Simulation summary

compound; symmetry; theory; remark; alloy formation enthalpy from the Fm-3m parent compounds CaO and CaS [meV per atom]
Ca4S3O; Pm-3m, cubic; DFT-r2SCAN; doubtful: it includes the strain energy of another functional's geometry; 191.9
Ca4SO3; Pm-3m, cubic; PET-MAD-S 1.6 (machine-learned potential); doubtful: the cell and its end members may not have kept one structure; 256.5